Computed values

1. rhombohedral CdRb₂Fr₂Sb₂ [No. 166]: HSE calculated minimum direct band gap 1.22 eV, calculated band gap including spin-orbit coupling 1.00 eV, calculated minimum direct band gap with spin-orbit coupling 1.00 eV
2. Li3Ag2SnBr8 [R3m]: r²SCAN+rVV10 formation enthalpy -1.02 eV per atom
3. tetragonal Zn₃Ba₂As₂O₂ [No. 139], (103) surface, ZnO-terminated, with BaZn beneath, from the bulk band edges: HSE surface ionization energy 3.85 eV
4. monoclinic PtSeSO₈ [No. 8]: G0W0+BSE optical gap (lowest bright exciton) 4.312 eV, refractive index at 589 nm including excitonic effects 1.881
5. LaNi2Bi2 [P4/nmm]: r²SCAN Vzz(La) 0.61 ×10²¹ V/m², quadrupole asymmetry parameter for lanthanum 0.00, abs(CQ) for La 3.05 MHz, highest zero-field quadrupole resonance frequency of the La nuclei 0.653 MHz
6. tetragonal USrS₂F [No. 129]: r²SCAN formation enthalpy -2.67 eV per atom
7. HgCdTe2 [Pnma], at 300 K: r²SCAN+rVV10 upper cut-off frequency enclosing 50% of the integrated spectral thermal conductivity κ(ω) for 100 nm grains 20 1/cm, upper cut-off frequency enclosing 90% of the integrated spectral thermal conductivity κ(ω) for 100 nm grains 49 1/cm
8. Pd9Si2 [Pnma]: r²SCAN N(EF) 0.42 per eV per atom
9. rhombohedral ZnAg₆F₈ [No. 148]: r²SCAN occupation n_4d per Ag atom 9.9, occupied Ag 4d band center relative to the valence band maximum -1.13 eV, occupation n_3d per Zn atom 9.9, occupied Zn 3d band center relative to the valence band maximum -3.91 eV, occupation n_2p per F atom 5.7, occupied F 2p band center relative to the valence band maximum -3.51 eV
10. tetragonal Co₂LiP₂ [No. 139], using the MgCo₂P₂ cell parameters: WC DOS near EF (about ±0.2 eV) 0.596 states/eV per atom
11. monoclinic YbLaH₂O₄ [No. 6], (100) biaxial strain, ε = -1.6%: GGA-PBEsol (remark: 4f levels left out) optical transition energy (median) 9.559 eV, E(ε) − E(0) 3.699 meV per atom, mean in-plane stress σ∥ (positive = tensile) -3.057 GPa
12. HfTiN2S [I4mm], +0.5% biaxial strain in the (001) plane: LC-ωPBE+SOC lowest ω_opt(Γ) (< 0 if imaginary) 55.43 1/cm
13. Na2CdSnCl6 [R3]: r²SCAN+rVV10 shifted to the HSE06 gap n(0) 1.88, high-frequency dielectric constant 3.53, index of refraction at 589 nm 1.94, Δn (long-wavelength limit) 0.006, birefringence at 589 nm 0.004, Abbe coefficient 19
14. cubic MgCa₃O [No. 221]: r²SCAN bulk elastic modulus 44 GPa
15. monoclinic V₃RhO₉ [No. 15], mobile holes (h⁺): r²SCAN+SOC (remark: The undoped crystal's own electrons and holes change the coefficient by 10 μV/K or more up to 10¹⁹ per cm³ at 900 K, and the second set's often at heavier doping and lower temperature too. Those values, of which some even have their sign reversed, hang on the gap, and on giving electrons and holes the same relaxation time. r2SCAN usually makes a gap too narrow. HSE06 gives these bands a gap of 2.19 eV) 300 K Seebeck coefficient when doped to 1e+18 carriers per cubic centimeter 706 μV K⁻¹, 300 K Seebeck coefficient when doped to 1e+19 carriers per cubic centimeter 508 μV K⁻¹, 300 K Seebeck coefficient when doped to 1e+20 carriers per cubic centimeter 310 μV K⁻¹, 300 K Seebeck coefficient when doped to 1e+21 carriers per cubic centimeter 113 μV K⁻¹
16. rhombohedral ZnYPO [No. 166], vanadium substituting for Zn: r²SCAN with HSE06 band edges transition level ε(2+/+) measured down from the CBM 2.04 eV, transition level ε(+/0) measured from the VBM 0.81 eV, donor ionization energy (+/0) 1.24 eV, acceptor ionization energy (0/−) 1.46 eV, transition level ε(0/−) measured down from the CBM 0.58 eV